Calculated properties

Calculations on MnWP2 (P6_3/mmc) with PBEsol+DMFT yield a γel of 39.996 mJ/(mol K²).
Calculations on Y2NiRu (P4/mmm) with r²SCAN yield an E_above_hull of 19 meV atom⁻¹, an energy of cohesion of 5.13 eV/atom, a D(EF) of 0.39 per eV per atom, a bare Sommerfeld coefficient of 3.72 mJ/(mol K²) and a crystal density of 7.20 g/cm3.
With PBEsol+DMFT, we obtain for Ru2Co3Ga (Cmmm) (on the lattice of Fe2Co3Ga) a γel of 36.234 mJ/(mol K²).
With r²SCAN, we obtain for YCrO4F (C2/m) a lattice vibrational entropy at 50 K of 13.3 J/(mol K), a lattice vibrational entropy at 100 K of 44.1 J/(mol K), a lattice vibrational entropy at 200 K of 103.6 J/(mol K), a lattice vibrational entropy at 298 K of 151.9 J/(mol K), a lattice vibrational entropy at 600 K of 253.4 J/(mol K) and a lattice vibrational entropy at 1000 K of 337.4 J/(mol K).
Calculations on Ta2Nb3Mo (Cmmm) with r²SCAN yield an E_above_hull of 42 meV atom⁻¹, an energy of cohesion of 6.84 eV/atom, a D(EF) of 1.17 per eV per atom, a bare Sommerfeld coefficient of 16.56 mJ/(mol K²), a crystal density of 11.6 g/cm3 and a formation energy per atom including spin-orbit coupling of -0.039 eV/atom.
As measured, Sc3FeC4 (Immm) has a band gap of 0 eV (a metal, no gap) and a Sommerfeld coefficient of 16.96 mJ/(mol K²) (from linear C/T vs T^2 fit between 7 and 14 K, specific heat). With r²SCAN+DMFT at 600 K with a fixed double counting, paramagnetic, we obtain for Sc3FeC4 (Immm) (double counting: fixed, bands: r2scan, kelvin: 600) a DMFT gap in the paramagnetic phase of 0.0 eV, a DMFT mass renormalization of 1.37, a Sommerfeld coefficient γ per formula unit from DMFT of 9.3 mJ/(mol K²), a max. long-lived local moment mz (DMFT, PM phase) of 0.36 μB and a maximum DMFT instantaneous local moment √⟨m_z²⟩ of 1.72 μB.
With r²SCAN, we obtain for RhPdZnAl (P4mm) an E_above_hull of 54 meV atom⁻¹, an energy of cohesion of 4.48 eV/atom, a D(EF) of 0.28 per eV per atom, a bare Sommerfeld coefficient of 2.60 mJ/(mol K²) and a crystal density of 9.21 g/cm3.
Calculations on InAl3Sb4 (P-4m2) with PBEsol yield a lowest zone-center optical phonon frequency (negative if imaginary) of 41.39 cm-1, an average linear CTE at 300 K of 4.270 ×10⁻⁶ K⁻¹, an overall Grueneisen parameter (T = 300 K) of 0.518, a heat capacity at constant pressure (300 K) of 185.68 J/(mol K) and a 298.15 K entropy of 288.24 J/(mol K).